r2SCAN+U gives CoP<sub>2</sub>O<sub>6</sub> (C2/c) a rigidity modulus of 51.1 GPa, a Young's modulus of 128 GPa, a negative ratio of transverse to axial strain of 0.26, a volumetric mass density of 3.50 g/cm^3, a bulk modulus under hydrostatic loading of 86.1 GPa and a universal anisotropy index A^U of 0.55.
r2SCAN meta-GGA gives Al<sub>2</sub>AuRhTi<sub>2</sub> (P-6m2) a rigidity modulus of 55.3 GPa, a Young's modulus of 148 GPa, a negative ratio of transverse to axial strain of 0.34, a volumetric mass density of 7.99 g/cm^3, a bulk modulus under hydrostatic loading of 146 GPa and a universal anisotropy index A^U of 0.70.